Calculated properties

[r2SCAN + SOC] monoclinic S₄Ta (C2/c, no. 15): spin splitting of the valence band = 0.00 meV, valence-band spin-splitting coefficient α = 0.00 eV Å, spin-orbit-induced spin splitting in the conduction band = 0.00 meV, linear spin-splitting coefficient of the conduction band = 0.00 eV Å
[DFT (r2SCAN)] cubic BiF₆Y (Fm3̄m, no. 225): vibrational Helmholtz energy A_vib at 50 K = 35 meV per atom, vibrational Helmholtz energy A_vib at 100 K = 29 meV per atom, vibrational Helmholtz energy A_vib at 200 K = 7 meV per atom, vibrational Helmholtz energy A_vib at 298 K = -25 meV per atom, vibrational Helmholtz energy A_vib at 600 K = -166 meV per atom, vibrational Helmholtz energy A_vib at 1000 K = -410 meV per atom
[PET-OMat-S (machine-learned potential)] tetragonal Au₄Nb (I4/m, no. 87) (remark: without LO-TO splitting): maximum zone-center phonon frequency (no LO-TO splitting) = 150 cm⁻¹
[HSE06+D3(BJ)] C10H10AuN2Se8 (P-1) (remark: doubtful: it includes the strain energy of another functional's geometry): ΔH_f = 0.14 eV per atom
[DFT (r2SCAN)] rhombohedral CdO₃Pd (R3̄, no. 148): shortest Pd–O distance = 2.00 Å, shortest Cd–O distance = 2.18 Å
[r2SCAN with HSE06 band edges] half-Heusler titanium cobalt antimonide, V_Ti defect: emission bandwidth at 300 K for hole capture by a center of charge -3 = 0.23 eV
[rigid-ion Morse (force field)] ZnSiO3 (R3c) (remark: without LO-TO splitting): maximum zone-center phonon frequency (no LO-TO splitting) = 936 cm⁻¹
[DFT (r2SCAN)] rhombohedral Ga₂Pt₃ (R3̄, no. 148): line resistivity at 8 nm linewidth and 300 K (square cross-section, r2SCAN) = 48.6 μΩ cm
[vdW-DF2] NiTe, sheet, two layers, parallel, Te over a deeper Te: near-Fermi-level density of states (DOS, window half-width ≈ 0.2 eV) = 0.993 states/eV per atom, bilayer E_bind per unit area = 0.388 J/m2
[PET-MAD-S 1.6+D3(BJ) (machine-learned potential)] GaAl2As3 (I-4m2), at 3 GPa: V/N = 21.7 Å3/atom
[DFT (r2SCAN)] tetragonal Ag₂PdSc₃ (P4/mmm, no. 123) (remark: metallic, and in good metals electrons carry most of the heat): κ_el at 300 K from the Wiedemann–Franz relation = 35 W/m-K, Pugh ratio (K/G) = 2.96, compressional wave velocity = 4.65 km s⁻¹, transverse speed of sound = 2.25 km s⁻¹, average sound velocity = 2.52 km s⁻¹, θ_D = 281 K, minimum lattice thermal conductivity κ_min = 0.71 W/m-K
[r2SCAN+rVV10] monoclinic C₄H₄N₈O₂ (P2₁/c, no. 14): electric field gradient V_zz at O = -12.0 ×10²¹ V/m², O quadrupolar asymmetry parameter η_Q = 0.76, modulus of the oxygen nuclear quadrupole coupling e²Qq/h = 7.40 MHz, O NQR frequency ν_NQR (highest line) = 2.04 MHz